Compound & Case & Theory & Remark & Emission linewidth at 300 K for hole capture by the 0 charge state [eV] \\
\hline
rutile stannic oxide & Nb dopant on a Sn site & r2SCAN with HSE06 band edges & further charges may be stable & 0.58 \\